{"compound": "CaHg2F6", "space_group": "P-31m", "method": "r2SCAN meta-GGA", "total magnetic moment per formula unit [μB]": 0.00}